compound, space group, system, functional, remark, result
cubic zirconium(IV) nitride, -, Sm on the Zr site, DFT-HSE06, 4f levels left out, acceptor ionization energy (0/−) 0.00 eV; (0/−) defect level below the bottom of the conduction band 1.56 eV
hexagonal La2O3, P-3m1, Ge on La's site next to a vacancy of La, PBE0, the host may rearrange around Ge_La–v_La(-4); Ge_La–v_La(-4) may not be converged; Ge_La–v_La can rearrange into a lower defect, (2−/4−) defect level above the top of the valence band 4.14 eV
Ni2CuAl, "I4/mmm, no. 139", -, DFT-r2SCAN, -, principal component of the electric field gradient at the nickel site 2.51 ×10²¹ V/m²; EFG asymmetry parameter η at the Ni site 0.00; unsigned quadrupole coupling constant (QCC) of Ni 9.82 MHz; highest-frequency Ni NQR line 4.91 MHz; principal component of the electric field gradient at the copper site -1.68 ×10²¹ V/m²; EFG asymmetry parameter η at the Cu site 0.00
Al4GeHfO10, "Amm2, no. 38", -, DFT-PBEsol, -, V/N 10.5 Å^3/atom
Ba6TeSe3S2, C2/m, electrons, r2SCAN + SOC, -, Seebeck coefficient at 900 K and a carrier concentration of 1e+18 cm⁻³ -640 uV/K; Seebeck coefficient at 900 K and a carrier concentration of 1e+19 cm⁻³ -442 uV/K; Seebeck coefficient at 900 K and a carrier concentration of 1e+20 cm⁻³ -248 uV/K; Seebeck coefficient at 900 K and a carrier concentration of 1e+21 cm⁻³ -86 uV/K
HgBeS2, "I-42d, no. 122", Li on the Hg site, DFT-HSE06, -, (+/−) defect level above the top of the valence band 0.49 eV; (+/−) defect level below the bottom of the conduction band 2.00 eV
zinc-blende SiGe, "F-43m, no. 216", "As on the Si site next to a Ge monovacancy, an ordered alloy", DFT-HSE06, As_Si–v_Ge(-1) can rearrange into a lower defect; As_Si–v_Ge(-2) can rearrange into a lower defect, (−/2−) defect level above the top of the valence band 1.00 eV; (−/2−) defect level below the bottom of the conduction band 0.10 eV
Ni2Bi3, R-3c, -, DFT-r2SCAN, -, wavelength at the reflectance minimum 570 nm; dip reflectivity R_dip 60 %
HfZr2In, "P4/mmm, no. 123", -, DFT (LDA), -, average DOS within approximately ±0.2 eV of the Fermi level 0.731 states/eV per atom
Ag2HgSI2, "Cmc21, no. 36", hole-type charge carriers, HSE06 + SOC, -, Seebeck coefficient at 900 K and a carrier concentration of 1e+18 cm⁻³ 726 uV/K; Seebeck coefficient at 900 K and a carrier concentration of 1e+19 cm⁻³ 528 uV/K; Seebeck coefficient at 900 K and a carrier concentration of 1e+20 cm⁻³ 332 uV/K; Seebeck coefficient at 900 K and a carrier concentration of 1e+21 cm⁻³ 151 uV/K
diamond cubic Si, Fd-3m, N on Si's site next to S on Si's site, DFT-HSE06, -, μ_spin(q = +1) 0 μB; μ_spin(q = 0) 1 μB
Ca2CuO2F2, "I4/mmm, no. 139", -, DFT-HSE06, -, ε∞ 3.47; refractive index (RI) 1.86; linear birefringence 0.327; electronic zero-frequency reflectivity R(0) 0.091; electronic polarizability 9.35 Å³ per formula unit